DFT results

rhombohedral ZnAl4As4S (R3m)
functional: PBEsol
calculated VBM–CBM gap: 1.3 eV

orthorhombic CaY2Ag3In3 (Amm2)
functional: r²SCAN
incompressibility: 67 GPa

orthorhombic Ag2BaSnS4(010) covered by trigonal MgI2(0001), fit 2
functional: r2SCAN+rVV10
interfacial work of separation: 0.186 J/m^2
minimum atom–atom distance between film and substrate: 3.74 Å
potential step due to the interface dipole: -0.200 eV

monoclinic C6H6N2OS2 (P2_1)
functional: r2SCAN+rVV10
E_hull: 271 meV/atom
energy of cohesion: 4.70 eV/atom
density ρ: 1.64 g/cc

orthorhombic barium digermanide
functional: r2SCAN+rVV10
BTE-calculated LTC along the a axis at 300 K using r2SCAN: 1.03 W m⁻¹ K⁻¹
component of the lattice thermal conductivity tensor along b at 300 K (DFT-r2SCAN, BTE): 1.31 W m⁻¹ K⁻¹
phonon thermal conductivity along the c axis at 300 K from r2SCAN Boltzmann transport calculations: 1.17 W m⁻¹ K⁻¹
Λ at κ_cum/κ_L = 0.5 (r2SCAN phonon BTE, 300 K): 24.9 nm
Tr(κ_L)/3 of the isotopically pure material at 300 K (BTE, r2SCAN functional): 1.18 W m⁻¹ K⁻¹
4-phonon to total scattering rate ratio for heat-carrying modes (phonon BTE, r2SCAN, 300 K): 9.2 %

hexagonal Sc3Y2GaN6 (P-6m2)
functional: r²SCAN
V/N: 14 Å3/atom

tetragonal Cs3Ta(O2)4 (cesium tetraperoxotantalate) (I-42m), 300 K
functional: r²SCAN
κ_L along a: 0.71 W m⁻¹ K⁻¹
lattice thermal conductivity κ_l in the b direction: 0.71 W m⁻¹ K⁻¹
lattice part of the thermal conductivity along c: 0.75 W m⁻¹ K⁻¹

monoclinic Mg2TiTa2N6 (C2/m), electron carriers
functional: HSE06+SOC
maximum PF/τ at 300 K with a Seebeck coefficient of at least 100 μV/K in magnitude: 9.1 ×10¹⁰ W/(m K² s)

SrPtP2O7 (Imma)
functional: r²SCAN
elastic constant C44: 47.8 GPa
elastic constant C55: 28.7 GPa
elastic constant C66: 21.6 GPa

orthorhombic MoCo2 (Cmcm)
functional: r²SCAN
molybdenum 4d density of states at the Fermi energy per eV per molybdenum atom: 0.36
cobalt 3d density of states at the Fermi energy per eV per cobalt atom: 0.55

monoclinic RbTlSb2S4 (C2)
functional: PBEsol
ΔH_f: -0.5 eV/atom

trigonal BaVMo2O8 (P-3m1)
functional: r2SCAN+SOC
spin-only magnetisation: 0.17 T

Sr5Pd2Zn5 (C2/m)
functional: r²SCAN
width of the hyperbolic frequency range: 0.00 eV
interband ε_2 averaged over 800–2500 nm: 39

orthorhombic LuAgS2 (Pnma)
functional: HSE06
net magnetic moment μ: 0.0 μB per atom

tetragonal CaTiN2 (P4/nmm)
functional: r2SCAN shifted to the HSE06 gap
real part of the refractive index at 589 nm with the electric field perpendicular to c: 3.07
refractive index along the c axis at 589 nm: 2.83

tetragonal RuRh4Al5 (P4/m)
functional: r²SCAN
ab-plane electron-phonon resistivity at 300 K: 2.951 μΩ-cm
e-ph resistivity at 300 K (I ∥ c): 3.421 μΩ-cm
electron-phonon coupling parameter: 0.054
300 K electron mean free path: 78.99 nm

alpha-LaS2 (P21/c)
functional: r²SCAN
modulus of rigidity: 38.7 GPa
Young modulus: 98.7 GPa
Poisson coefficient: 0.28
density ρ: 4.81 g/cc
inverse volume compressibility: 72.6 GPa
elastic anisotropy index Aᵁ: 0.14
observed: LaS2 (phase not stated): density = 4.83 g/cm³ (293 K)

tetragonal Ba2ScPd3As4 (P-4m2)
functional: r²SCAN
unscreened Drude plasma energy: 2.88 eV
lowest principal unscreened plasma frequency: 1.06 eV
lowest plasmon energy: 12.37 eV
fraction of incident sunlight absorbed by an opaque specimen: 55 %
VLT (10 nm film): 43 %
width of the hyperbolic frequency range: 0.00 eV

orthorhombic Sr3IrZn (Pmmn)
functional: r²SCAN
Ir–Zn nearest-neighbor distance: 2.46 Å
Sr–Ir nearest-neighbor distance: 3.11 Å

tetragonal Sc2VO5 (I-4), niobium dopant on a vanadium site (Nb_V) (4-fold site), 1-in-5 replacement
functional: HSE06
remark: doubtful: it includes the strain energy of another functional's geometry
substitutional energy: -0.7 eV

orthorhombic TiCu2Ga3 (Cmmm)
functional: r²SCAN
average volume of titanium atoms by Bader partitioning: 10.7 Å³
average volume of copper atoms by Bader partitioning: 13.4 Å³
average volume of gallium atoms by Bader partitioning: 15.5 Å³

triclinic AgCuCdSnSeS3 (P1), -3% equibiaxial strain in (010)
functional: PET-MAD-S 1.6 (machine-learned potential)
elastic strain energy: 8.894 meV/atom
mean biaxial stress (tension positive): -1.960 GPa

triclinic C12H12N8NiO (P-1)
functional: r2SCAN+rVV10
magnetic polarization J: 0.033 T

amorphous InGaZnO4, Tl on In's site
functional: HSE06
remark: this method missed its lab check; a learned potential made the glass
1σ site-to-site variation in the vertical trap level above E_V, charge state change -1 to 0: 0.63 eV
1σ site-to-site variation in the vertical trap level above E_V, charge state change -2 to -1: 0.42 eV